First-principles data

When CaMg₂In₉ intermetallic (P4/mmm) is calculated with r2SCAN, the energy above the convex hull is 26 meV atom⁻¹, the crystal binding energy relative to isolated atoms is 2.44 eV atom⁻¹, the D(EF) is 0.42 per eV per atom, the bare electronic specific heat coefficient γ is 12.0 mJ/(mol K²) and the crystallographic density Dx is 6.27 g/cm3. We ran r2SCAN on RuRhZnSn (F-43m) and found that its energy above the convex hull is 2 meV atom⁻¹, its crystal binding energy relative to isolated atoms is 4.45 eV atom⁻¹, its D(EF) is 0.28 per eV per atom, its bare electronic specific heat coefficient γ is 2.64 mJ/(mol K²), its crystallographic density Dx is 10.84 g/cm3 and its formation energy with SOC is -0.330 eV atom⁻¹. When Y₃Pd₂Au intermetallic (P4/mmm) is calculated with r2SCAN, the energy above the convex hull is 43 meV atom⁻¹, the crystal binding energy relative to isolated atoms is 4.89 eV atom⁻¹, the D(EF) is 0.61 per eV per atom, the bare electronic specific heat coefficient γ is 8.70 mJ/(mol K²), the crystallographic density Dx is 8.52 g/cm3 and the formation energy with SOC is -0.899 eV atom⁻¹. When Ag₄Zn₅Ga₂ intermetallic (P2/m) is calculated with r2SCAN, the energy above the convex hull is 63 meV atom⁻¹, the crystal binding energy relative to isolated atoms is 2.21 eV atom⁻¹, the D(EF) is 0.22 per eV per atom, the bare electronic specific heat coefficient γ is 5.7 mJ/(mol K²) and the crystallographic density Dx is 8.56 g/cm3. When the zirconium nickel arsenide Zr₆NiAs₂ (P-62m) is calculated with r2SCAN, the energy above the convex hull is 2 meV atom⁻¹, the crystal binding energy relative to isolated atoms is 5.77 eV atom⁻¹, the D(EF) is 0.73 per eV per atom, the bare electronic specific heat coefficient γ is 15.57 mJ/(mol K²) and the crystallographic density Dx is 7.15 g/cm3. We ran r2SCAN on Mg₂Au₄Ga intermetallic (C2/m) and found that its energy above the convex hull is 111 meV atom⁻¹, its crystal binding energy relative to isolated atoms is 3.19 eV atom⁻¹, its D(EF) is 0.28 per eV per atom, its bare electronic specific heat coefficient γ is 4.62 mJ/(mol K²), its crystallographic density Dx is 11.5 g/cm3 and its formation energy with SOC is -0.348 eV atom⁻¹. We ran r2SCAN on the hafnium nickel antimonide Hf₂Ni₉Sb (P4/mmm) and found that its energy above the convex hull is 26 meV atom⁻¹, its crystal binding energy relative to isolated atoms is 5.11 eV atom⁻¹, its D(EF) is 0.33 per eV per atom, its bare electronic specific heat coefficient γ is 9.4 mJ/(mol K²), its crystallographic density Dx is 11.07 g/cm3 and its formation energy with SOC is -0.354 eV atom⁻¹. When the iridium palladium arsenide IrPdAs (P4/nmm) is calculated with r2SCAN, the energy above the convex hull is 74 meV atom⁻¹, the crystal binding energy relative to isolated atoms is 4.97 eV atom⁻¹, the D(EF) is 0.13 per eV per atom, the bare electronic specific heat coefficient γ is 0.90 mJ/(mol K²), the crystallographic density Dx is 12.96 g/cm3 and the formation energy with SOC is -0.248 eV atom⁻¹. When Hf₂Ag₃ intermetallic (P4/nmm) is calculated with r2SCAN, the energy above the convex hull is 42 meV atom⁻¹, the crystal binding energy relative to isolated atoms is 4.31 eV atom⁻¹, the D(EF) is 0.25 per eV per atom, the bare electronic specific heat coefficient γ is 2.95 mJ/(mol K²), the crystallographic density Dx is 12.04 g/cm3 and the formation energy with SOC is -0.047 eV atom⁻¹. We ran r2SCAN on MgHf₄Zr₅ intermetallic (P4/mmm) and found that its energy above the convex hull is 73 meV atom⁻¹, its crystal binding energy relative to isolated atoms is 5.51 eV atom⁻¹, its D(EF) is 1.16 per eV per atom, its bare electronic specific heat coefficient γ is 27.4 mJ/(mol K²), its crystallographic density Dx is 8.64 g/cm3 and its formation energy with SOC is 0.046 eV atom⁻¹. We ran r2SCAN+rVV10 on SrSnBi₂ intermetallic (P4/mmm) and found that its energy above the convex hull is 80 meV atom⁻¹, its crystal binding energy relative to isolated atoms is 3.09 eV atom⁻¹, its D(EF) is 0.55 per eV per atom, its bare electronic specific heat coefficient γ is 5.20 mJ/(mol K²), its crystallographic density Dx is 8.48 g/cm3 and its formation energy with SOC is -0.483 eV atom⁻¹. When Y₄Ru₃Au intermetallic (P4/mmm) is calculated with r2SCAN, the energy above the convex hull is 19 meV atom⁻¹, the crystal binding energy relative to isolated atoms is 5.33 eV atom⁻¹, the D(EF) is 0.46 per eV per atom, the bare electronic specific heat coefficient γ is 8.64 mJ/(mol K²), the crystallographic density Dx is 8.74 g/cm3 and the formation energy with SOC is -0.484 eV atom⁻¹. When Hf6Fe5Zn (Immm) is calculated with r2SCAN, the energy above the convex hull is 82 meV atom⁻¹, the crystal binding energy relative to isolated atoms is 5.38 eV atom⁻¹, the D(EF) is 0.52 per eV per atom, the bare electronic specific heat coefficient γ is 14.8 mJ/(mol K²), the crystallographic density Dx is 12.31 g/cm3 and the formation energy with SOC is -0.142 eV atom⁻¹. When HfCo₂Ir intermetallic (P4/mmm) is calculated with r2SCAN, the energy above the convex hull is 138 meV atom⁻¹, the crystal binding energy relative to isolated atoms is 6.12 eV atom⁻¹, the D(EF) is 0.66 per eV per atom, the bare electronic specific heat coefficient γ is 6.20 mJ/(mol K²), the crystallographic density Dx is 14.46 g/cm3 and the formation energy with SOC is -0.385 eV atom⁻¹. We ran r2SCAN on the strontium tantalum oxide Sr₃Ta₅O₁₅ (P4/mbm) and found that its energy above the convex hull is 32 meV atom⁻¹, its crystal binding energy relative to isolated atoms is 7.06 eV atom⁻¹, its D(EF) is 0.11 per eV per atom, its bare electronic specific heat coefficient γ is 6.0 mJ/(mol K²), its crystallographic density Dx is 7.63 g/cm3 and its formation energy with SOC is -3.243 eV atom⁻¹. We ran r2SCAN on the strontium zinc ruthenium oxide Sr₂ZnRuO₆ (I4/m) and found that its energy above the convex hull is 10 meV atom⁻¹, its crystal binding energy relative to isolated atoms is 4.91 eV atom⁻¹, its D(EF) is 0.45 per eV per atom, its bare electronic specific heat coefficient γ is 10.5 mJ/(mol K²) and its crystallographic density Dx is 5.95 g/cm3.